λ-MnO2 by r²SCAN+U => bulk over shear modulus 1.49, longitudinal sound speed 6.96 km/s, transverse sound speed 4.15 km/s, mean sound speed 4.59 km/s, Debye temperature 616 K, minimum lattice thermal conductivity 1.7 W/(m K)
BaLa2PtO5 (P4/mbm) by DFT (r2SCAN) => bulk over shear modulus 2.49, longitudinal sound speed 4.88 km/s, transverse sound speed 2.49 km/s, mean sound speed 2.79 km/s, Debye temperature 332 K, minimum lattice thermal conductivity 0.87 W/(m K)
TiV5Ir2 intermetallic (P-4m2) by DFT (r2SCAN) (remark: metallic, and in good metals electrons carry most of the heat) => bulk over shear modulus 2.00, longitudinal sound speed 6.24 km/s, transverse sound speed 3.42 km/s, mean sound speed 3.81 km/s, Debye temperature 473 K, minimum lattice thermal conductivity 1.3 W/(m K)
CuPtF6 (copper platinum fluoride) (P-1) by DFT (r2SCAN) => bulk over shear modulus 2.25, longitudinal sound speed 3.37 km/s, transverse sound speed 1.78 km/s, mean sound speed 1.99 km/s, Debye temperature 258 K, minimum lattice thermal conductivity 0.73 W/(m K)
CuMoC2O4NH5 (P-1) by DFT (r2SCAN) => bulk over shear modulus 2.26, longitudinal sound speed 4.13 km/s, transverse sound speed 2.18 km/s, mean sound speed 2.44 km/s, Debye temperature 327 K, minimum lattice thermal conductivity 0.96 W/(m K)
Ni3ZnGa2 intermetallic (P4/mmm) by DFT (r2SCAN) (remark: metallic, and in good metals electrons carry most of the heat) => bulk over shear modulus 3.85, longitudinal sound speed 5.12 km/s, transverse sound speed 2.25 km/s, mean sound speed 2.54 km/s, Debye temperature 332 K, minimum lattice thermal conductivity 1.0 W/(m K)
RuPdGa2 intermetallic (P4/mmm) by DFT (r2SCAN) (remark: metallic, and in good metals electrons carry most of the heat) => bulk over shear modulus 2.67, longitudinal sound speed 5.30 km/s, transverse sound speed 2.65 km/s, mean sound speed 2.98 km/s, Debye temperature 369 K, minimum lattice thermal conductivity 1.0 W/(m K)
Li15Au4 (I-43d) by DFT (r2SCAN) (remark: metallic, and in good metals electrons carry most of the heat) => bulk over shear modulus 2.22, longitudinal sound speed 3.16 km/s, transverse sound speed 1.67 km/s, mean sound speed 1.87 km/s, Debye temperature 219 K, minimum lattice thermal conductivity 0.56 W/(m K)
Sc6PdTe2 (scandium palladium telluride) (P-62m) by DFT (r2SCAN) (remark: metallic, and in good metals electrons carry most of the heat) => bulk over shear modulus 2.17, longitudinal sound speed 4.89 km/s, transverse sound speed 2.61 km/s, mean sound speed 2.92 km/s, Debye temperature 309 K, minimum lattice thermal conductivity 0.71 W/(m K)
Y2Ni4AsP3 (P-4m2) by DFT (r2SCAN) (remark: metallic, and in good metals electrons carry most of the heat) => bulk over shear modulus 2.35, longitudinal sound speed 5.96 km/s, transverse sound speed 3.11 km/s, mean sound speed 3.48 km/s, Debye temperature 424 K, minimum lattice thermal conductivity 1.1 W/(m K)
SrSn(AsO4)2 (P-3) by DFT (r2SCAN) => bulk over shear modulus 1.68, longitudinal sound speed 4.30 km/s, transverse sound speed 2.48 km/s, mean sound speed 2.75 km/s, Debye temperature 341 K, minimum lattice thermal conductivity 0.89 W/(m K)
Eu4OI6 (P63mc) by r²SCAN+rVV10 => bulk over shear modulus 2.20, longitudinal sound speed 2.81 km/s, transverse sound speed 1.49 km/s, mean sound speed 1.67 km/s, Debye temperature 154 K, minimum lattice thermal conductivity 0.31 W/(m K)
Ba3Y(BO3)3 (R-3) by DFT (r2SCAN) => bulk over shear modulus 2.03, longitudinal sound speed 5.10 km/s, transverse sound speed 2.78 km/s, mean sound speed 3.11 km/s, Debye temperature 380 K, minimum lattice thermal conductivity 1.0 W/(m K)
Pt2ZrGe (platinum zirconium germanide) (Cmcm) by DFT (r2SCAN) (remark: metallic, and in good metals electrons carry most of the heat) => bulk over shear modulus 3.00, longitudinal sound speed 4.54 km/s, transverse sound speed 2.18 km/s, mean sound speed 2.45 km/s, Debye temperature 285 K, minimum lattice thermal conductivity 0.75 W/(m K)
Zr3Zn4In2 intermetallic (C2/m) by DFT (r2SCAN) (remark: metallic, and in good metals electrons carry most of the heat) => bulk over shear modulus 1.51, longitudinal sound speed 5.19 km/s, transverse sound speed 3.08 km/s, mean sound speed 3.41 km/s, Debye temperature 383 K, minimum lattice thermal conductivity 0.90 W/(m K)
W3Mo8 intermetallic (C2/m) by DFT (r2SCAN) (remark: metallic, and in good metals electrons carry most of the heat) => bulk over shear modulus 2.11, longitudinal sound speed 6.06 km/s, transverse sound speed 3.27 km/s, mean sound speed 3.65 km/s, Debye temperature 434 K, minimum lattice thermal conductivity 1.1 W/(m K)